Ag2Te2Se (space group P-1, #2)
functional: r²SCAN+rVV10
energy above hull: 91 meV/atom
cohesive energy: 2.79 eV/atom
states at Fermi level: 0.17 per eV per atom
unenhanced Sommerfeld coefficient: 1.95 mJ/(mol K²)
density: 7.05 g/cm³
formation energy with spin-orbit coupling: 0.020 eV/atom

Ra2MnCmO6 (space group Fm-3m, #225)
functional: r²SCAN+U
energy above hull: 64 meV/atom
states at Fermi level: 0.25 per eV per atom
unenhanced Sommerfeld coefficient: 0.71 ×10⁻⁴ k_B/K per atom
density: 9.58 g/cm³
net moment: 9 μB per formula unit
formation energy with spin-orbit coupling: -2.748 eV/atom

Pd4BaAs6 (space group C2/c, #15)
functional: DFT (r2SCAN)
energy above hull: 0.0 meV/atom
cohesive energy: 3.85 eV/atom
states at Fermi level: 0.013 per eV per atom
unenhanced Sommerfeld coefficient: 0.3 mJ/(mol K²)
density: 7.59 g/cm³

Zr2ScCa3As6 (space group C2/m, #12)
functional: DFT (r2SCAN)
energy above hull: 21 meV/atom
cohesive energy: 4.64 eV/atom
states at Fermi level: 0.21 per eV per atom
unenhanced Sommerfeld coefficient: 6.0 mJ/(mol K²)
density: 4.76 g/cm³

PdBa2P2 (space group C2/m, #12)
functional: r²SCAN+rVV10
energy above hull: 58 meV/atom
cohesive energy: 4.31 eV/atom
states at Fermi level: 0.50 per eV per atom
unenhanced Sommerfeld coefficient: 5.90 mJ/(mol K²)
density: 5.56 g/cm³

V4C2P (space group Cmcm, #63)
functional: DFT (r2SCAN)
energy above hull: 37 meV/atom
cohesive energy: 6.05 eV/atom
states at Fermi level: 0.62 per eV per atom
unenhanced Sommerfeld coefficient: 10.22 mJ/(mol K²)
density: 5.76 g/cm³

Ca3Au2Ga (space group P4/mmm)
functional: DFT (r2SCAN)
energy above hull: 51 meV/atom
cohesive energy: 3.35 eV/atom
states at Fermi level: 0.59 per eV per atom
unenhanced Sommerfeld coefficient: 8.34 mJ/(mol K²)
density: 6.79 g/cm³
formation energy with spin-orbit coupling: -0.698 eV/atom

Co2Ba2As2N (space group P-1, #2)
functional: DFT (r2SCAN)
energy above hull: 4 meV/atom
cohesive energy: 4.18 eV/atom
states at Fermi level: 0.34 per eV per atom
unenhanced Sommerfeld coefficient: 5.60 mJ/(mol K²)
density: 6.19 g/cm³

Ga5PtMg (space group P4/mmm, #123)
functional: DFT (r2SCAN)
energy above hull: 107 meV/atom
cohesive energy: 3.34 eV/atom
states at Fermi level: 0.32 per eV per atom
unenhanced Sommerfeld coefficient: 5.18 mJ/(mol K²)
density: 7.66 g/cm³
formation energy with spin-orbit coupling: -0.252 eV/atom

BiSc6Sb2Se3 (space group C2/m, #12)
functional: DFT (r2SCAN)
energy above hull: 44 meV/atom
cohesive energy: 4.66 eV/atom
states at Fermi level: 0.50 per eV per atom
unenhanced Sommerfeld coefficient: 14.0 mJ/(mol K²)
density: 5.75 g/cm³
formation energy with spin-orbit coupling: -1.395 eV/atom

Ga10PdLa3 (space group Pmmm, #47)
functional: DFT (r2SCAN)
energy above hull: 0.0 meV/atom
cohesive energy: 3.87 eV/atom
states at Fermi level: 0.32 per eV per atom
unenhanced Sommerfeld coefficient: 10.5 mJ/(mol K²)
density: 6.90 g/cm³

HfAuN (space group Pmmn, #59)
functional: DFT (r2SCAN)
energy above hull: 39 meV/atom
cohesive energy: 6.10 eV/atom
states at Fermi level: 0.15 per eV per atom
unenhanced Sommerfeld coefficient: 1.08 mJ/(mol K²)
density: 13.51 g/cm³
formation energy with spin-orbit coupling: -1.251 eV/atom

ordered Zr0.5Ti1.5CSb (space group P3m1, #156)
functional: DFT (r2SCAN)
energy above hull: 59 meV/atom
cohesive energy: 5.79 eV/atom
states at Fermi level: 0.64 per eV per atom
unenhanced Sommerfeld coefficient: 6.00 mJ/(mol K²)
density: 6.65 g/cm³
formation energy with spin-orbit coupling: -0.785 eV/atom

Ga5Rh3 (space group P-1, #2)
functional: DFT (r2SCAN)
energy above hull: 0.0 meV/atom
cohesive energy: 4.45 eV/atom
states at Fermi level: 0.24 per eV per atom
unenhanced Sommerfeld coefficient: 4.48 mJ/(mol K²)
density: 9.12 g/cm³

RhNi2Sb6 (space group P-31m, #162)
functional: DFT (r2SCAN)
energy above hull: 54 meV/atom
cohesive energy: 3.60 eV/atom
states at Fermi level: 0.28 per eV per atom
unenhanced Sommerfeld coefficient: 6.03 mJ/(mol K²)
density: 8.15 g/cm³
formation energy with spin-orbit coupling: -0.261 eV/atom

NiCu7 (space group Fm-3m)
functional: DFT (r2SCAN)
energy above hull: 6 meV/atom
cohesive energy: 3.98 eV/atom
states at Fermi level: 0.30 per eV per atom
unenhanced Sommerfeld coefficient: 5.60 mJ/(mol K²)
density: 9.27 g/cm³

Co4CrZr (space group F-43m, #216)
functional: DFT (r2SCAN)
energy above hull: 51 meV/atom
cohesive energy: 4.79 eV/atom
states at Fermi level: 1.19 per eV per atom
unenhanced Sommerfeld coefficient: 16.86 mJ/(mol K²)
density: 7.97 g/cm³

InZn2Ni8 (space group C2/m, #12)
functional: DFT (r2SCAN)
energy above hull: 60 meV/atom
cohesive energy: 3.94 eV/atom
states at Fermi level: 0.76 per eV per atom
unenhanced Sommerfeld coefficient: 19.7 mJ/(mol K²)
density: 9.26 g/cm³

In4MgGeSe8 (space group R3m, #160)
functional: r²SCAN+rVV10
energy above hull: 54 meV/atom
cohesive energy: 3.41 eV/atom
states at Fermi level: 0.08 per eV per atom
unenhanced Sommerfeld coefficient: 2.5 mJ/(mol K²)
density: 5.42 g/cm³

La2MgNi3As4 (space group P-4m2)
functional: DFT (r2SCAN)
energy above hull: 73 meV/atom
cohesive energy: 4.43 eV/atom
states at Fermi level: 0.38 per eV per atom
unenhanced Sommerfeld coefficient: 8.9 mJ/(mol K²)
density: 7.11 g/cm³

PdIr3Sr2As4 (space group P-4m2, #115)
functional: DFT (r2SCAN)
energy above hull: 64 meV/atom
cohesive energy: 4.76 eV/atom
states at Fermi level: 0.41 per eV per atom
unenhanced Sommerfeld coefficient: 9.6 mJ/(mol K²)
density: 10.06 g/cm³
formation energy with spin-orbit coupling: -0.701 eV/atom

Co3Te8 (space group R-3, #148)
functional: DFT (r2SCAN)
energy above hull: 39 meV/atom
cohesive energy: 3.04 eV/atom
states at Fermi level: 0.18 per eV per atom
unenhanced Sommerfeld coefficient: 4.7 mJ/(mol K²)
density: 7.69 g/cm³
formation energy with spin-orbit coupling: -0.092 eV/atom

IrSr6Ba (space group C2/c, #15)
functional: DFT (r2SCAN)
energy above hull: 11 meV/atom
cohesive energy: 2.62 eV/atom
states at Fermi level: 0.69 per eV per atom
unenhanced Sommerfeld coefficient: 13.04 mJ/(mol K²)
density: 3.45 g/cm³
formation energy with spin-orbit coupling: -0.115 eV/atom

Nb4PdSe8 (space group P63/mmc, #194)
functional: DFT (r2SCAN)
energy above hull: 0.0 meV/atom
cohesive energy: 4.79 eV/atom
states at Fermi level: 0.66 per eV per atom
unenhanced Sommerfeld coefficient: 20.3 mJ/(mol K²)
density: 6.74 g/cm³

ordered Sr0.2Ca0.8Mg (space group P4/mmm, #123)
functional: DFT (r2SCAN)
energy above hull: 28 meV/atom
cohesive energy: 1.94 eV/atom
states at Fermi level: 0.79 per eV per atom
unenhanced Sommerfeld coefficient: 3.74 mJ/(mol K²)
density: 1.89 g/cm³

AlZrSc6 (space group Cmmm, #65)
functional: DFT (r2SCAN)
energy above hull: 102 meV/atom
cohesive energy: 4.23 eV/atom
states at Fermi level: 1.00 per eV per atom
unenhanced Sommerfeld coefficient: 18.80 mJ/(mol K²)
density: 3.46 g/cm³

Ni5ScGe2 (space group Immm, #71)
functional: DFT (r2SCAN)
energy above hull: 81 meV/atom
cohesive energy: 4.76 eV/atom
states at Fermi level: 0.60 per eV per atom
unenhanced Sommerfeld coefficient: 11.28 mJ/(mol K²)
density: 7.66 g/cm³

Pt5Ca (space group P6/mmm, #191)
functional: DFT (r2SCAN)
energy above hull: 0.0 meV/atom
cohesive energy: 5.67 eV/atom
states at Fermi level: 0.52 per eV per atom
unenhanced Sommerfeld coefficient: 7.38 mJ/(mol K²)
density: 15.5 g/cm³
formation energy with spin-orbit coupling: -0.567 eV/atom

ScAg8 (space group I4/mmm)
functional: DFT (r2SCAN)
energy above hull: 56 meV/atom
cohesive energy: 3.05 eV/atom
states at Fermi level: 0.40 per eV per atom
unenhanced Sommerfeld coefficient: 8.55 mJ/(mol K²)
density: 9.46 g/cm³

Au4MgCa (space group P6/mmm, #191)
functional: DFT (r2SCAN)
energy above hull: 82 meV/atom
cohesive energy: 3.46 eV/atom
states at Fermi level: 0.32 per eV per atom
unenhanced Sommerfeld coefficient: 4.56 mJ/(mol K²)
density: 11.37 g/cm³
formation energy with spin-orbit coupling: -0.549 eV/atom

RuTi2Si2 (space group P4/mbm, #127)
functional: DFT (r2SCAN)
energy above hull: 45 meV/atom
cohesive energy: 5.83 eV/atom
states at Fermi level: 0.50 per eV per atom
unenhanced Sommerfeld coefficient: 5.95 mJ/(mol K²)
density: 5.79 g/cm³

ZnCuZrHf (space group P4mm, #99)
functional: DFT (r2SCAN)
energy above hull: 70 meV/atom
cohesive energy: 4.53 eV/atom
states at Fermi level: 0.71 per eV per atom
unenhanced Sommerfeld coefficient: 6.72 mJ/(mol K²)
density: 9.41 g/cm³
formation energy with spin-orbit coupling: -0.182 eV/atom